Computed values

When CdSb2 [I4122] is calculated with r2SCANh, the magnetic moment is 0.00 μB per formula unit.